Within GGA-PBEsol, AgLa₂Zn [Pm] is found to have a unit cell volume of 104.2 Å³ and a number of atoms in the cell of 4.